DFT results

potassium silver lead iodide (KAgPb2I6) [R3]
functional: r2SCAN+rVV10
electric field gradient (EFG) Vzz at potassium nuclei: 0.34 ×10²¹ V/m²
potassium electric field gradient (EFG) asymmetry parameter: 0.00
abs(CQ) for K: 0.496 MHz
highest K NQR frequency: 0.248 MHz
electric field gradient (EFG) Vzz at silver nuclei: -0.046 ×10²¹ V/m²
silver electric field gradient (EFG) asymmetry parameter: 0.00

intermetallic ZrPd12Cu6 [R-3]
functional: DFT (r2SCAN)
electric field gradient (EFG) Vzz at zirconium nuclei: -1.63 ×10²¹ V/m²
zirconium electric field gradient (EFG) asymmetry parameter: 0.00
abs(CQ) for Zr: 6.95 MHz
highest Zr NQR frequency: 2.08 MHz
electric field gradient (EFG) Vzz at copper nuclei: 0.70 ×10²¹ V/m²
copper electric field gradient (EFG) asymmetry parameter: 0.41

lanthanum chromium telluride (LaCrTe3) [Pnma]
functional: r2SCAN+rVV10
electric field gradient (EFG) Vzz at lanthanum nuclei: 2.36 ×10²¹ V/m²
lanthanum electric field gradient (EFG) asymmetry parameter: 0.60
abs(CQ) for La: 11.8 MHz
highest La NQR frequency: 2.43 MHz
electric field gradient (EFG) Vzz at chromium nuclei: 0.78 ×10²¹ V/m²
chromium electric field gradient (EFG) asymmetry parameter: 0.85

barium lead mercury chloride (BaPbHgCl6) [P-31c]
functional: r2SCAN+rVV10
electric field gradient (EFG) Vzz at chlorine nuclei: -7.41 ×10²¹ V/m²
chlorine electric field gradient (EFG) asymmetry parameter: 0.81
abs(CQ) for Cl: 14.6 MHz
highest Cl NQR frequency: 8.07 MHz